Simulation summary

At the PBEsol+DMFT at 600 K with a fixed double counting, paramagnetic level, V3ZnN (R-3m) (double counting: fixed, bands: pbesol, kelvin: 600) shows a paramagnet's gap by DMFT of 0.0 eV, a mass enhancement by DMFT of 1.50, an electronic heat capacity coefficient γ by DMFT, per formula unit of 30.8 mJ/(mol K²), a paramagnet's largest lasting local moment along one axis by DMFT of 0.50 μB and a largest instantaneous local moment along one axis by DMFT of 1.95 μB. According to r²SCAN+DMFT at 600 K with a fixed double counting, paramagnetic, La2Fe3RhGe4 (P-4m2) (double counting: fixed, bands: r2scan, kelvin: 600) has a paramagnet's gap by DMFT of 0.0 eV, a paramagnet's largest lasting local moment along one axis by DMFT of 1.13 μB and a largest instantaneous local moment along one axis by DMFT of 2.09 μB.